Calculated properties

orthorhombic SrLaAgSe2S in Cmcm, #63, N on the Se site, at the allowed chemical potentials that minimize its formation energy by r2SCAN+rVV10 with HSE06 band edges (remark: further charges may be stable) -> formation energy (EF = Eg/2) 3.69 eV
Ta70C30 glass by DFT (r2SCAN) (remark: a learned potential made the glass; this method failed its lab check) -> total thermal conductivity at 100 K 1.69 W/m-K, total thermal conductivity at 150 K 2.37 W/m-K, total thermal conductivity at 200 K 3.03 W/m-K, total thermal conductivity at 250 K 3.68 W/m-K, total thermal conductivity at 400 K 5.59 W/m-K, total thermal conductivity at 500 K 6.84 W/m-K
monoclinic TlUO2(HSeO3)(SeO3) in P21/c, #14 by hybrid DFT (HSE06) -> calculated direct band gap 3.86 eV, calculated electronic band gap Eg with SOC included 3.63 eV, calculated minimum direct band gap with spin-orbit coupling 3.64 eV
tetragonal MnSnF4 in I41md, #109 by r2SCAN+U -> energy above the hull (EAH) 104 meV/atom, calculated density 4.35 g/cm³, DFT+SOC formation energy -2.576 eV per atom
cubic VSe2 in Pa-3, #205 by HSE06+D3 -> total magnetic moment per atom 1.00 Bohr magnetons per atom
rhombohedral Sb2TeSe2 in R-3m, #166 by r2SCAN with spin–orbit coupling (remark: The undoped crystal's own electrons and holes change the coefficient by 10 μV/K or more up to 10¹⁹ per cm³ at 600 K and up to 10²⁰ at 900 K, and the second set's often at heavier doping and lower temperature too. Those values, of which some even have their sign reversed, hang on the gap, and on giving electrons and holes the same relaxation time. r2SCAN usually makes a gap too narrow. HSE06 gives these bands a gap of 0.50 eV) -> intrinsic conductivity per unit relaxation time (σ/τ) at room temperature 0.0011 ×10¹⁸ per Ω m s, intrinsic conductivity per unit relaxation time (σ/τ) at T = 900 K 1.2 ×10¹⁸ per Ω m s
monoclinic TiW in P21/m, #11 by DFT (r2SCAN) -> enthalpy of formation 0.04 eV per atom
rhombohedral RbBiS2 in R-3m, #166, mobile holes (h⁺) by r2SCAN with spin–orbit coupling (remark: The undoped crystal's own electrons and holes change the coefficient by 10 μV/K or more up to 10¹⁸ per cm³ at 900 K, and the second set's often at heavier doping and lower temperature too. Those values hang on the gap, and on giving electrons and holes the same relaxation time. r2SCAN usually makes a gap too narrow. HSE06 gives these bands a gap of 1.49 eV) -> maximum S²σ/τ at room temperature 63 ×10¹⁰ W/(m K² s), maximum S²σ/τ at 600 K 78 ×10¹⁰ W/(m K² s), maximum S²σ/τ at 900 K 79 ×10¹⁰ W/(m K² s)
monoclinic Cr2MnZnF8 in C2/m, #12 by r2SCAN+rVV10 (remark: not the ground state) -> total magnetic moment per atom 1.08 Bohr magnetons per atom
tetragonal NaTl2NbSe4 in I-4, #82 by r2SCAN with spin–orbit coupling -> spin-orbit-induced spin splitting in the valence band 19 meV, linear spin-splitting coefficient for holes 0.21 eV Å, conduction-band spin splitting 100 meV
monoclinic K3Na2PuO6 in C2/m, #12 by DFT (r2SCAN) -> μ0M 0.063 T
hexagonal Ba2CuZnGe2 in P-6m2, #187 by DFT (PBEsol) -> volume 25.9 Å³ per atom
Mg2SnS4 in Pnma, F on S's site, site 8d at 0.17 0.5 0.24, in the growth that favours it most by r2SCAN with HSE06 band edges (remark: further charges may be stable) -> formation energy at the VBM for charge state +1 0.06 eV, formation energy at the VBM for charge state 0 1.99 eV, formation energy at the VBM for charge state -1 3.84 eV
Mg3YCu8 in Cm, Mn substituting for Cu (site 1 of 4), 1 in 24 by DFT (PBEsol) -> electronic density of states near the Fermi level (within about 0.4 eV) 0.490 states/eV per atom, spin polarization near EF -5.95 %, net spin magnetic moment per cell 3.273 μB, largest single-site spin moment (m_max) 3.090 μB
CrGeVO6 in P42nm by r2SCAN+U -> energy above the hull (EAH) 58 meV/atom, calculated density 5.19 g/cm³
orthorhombic Mg3Ag4Ga in Immm, #71 by DFT (r2SCAN) -> unscreened Drude ħω_p 7.37 eV, minimum unscreened ħω_p over polarizations 7.05 eV, lowest plasmon frequency 9.33 eV, Q_LSP (−ε′/ε″) at 633 nm 1.2, solar absorptance αs (opaque) 19 %, luminous transmittance of a 10 nm thick film 23 %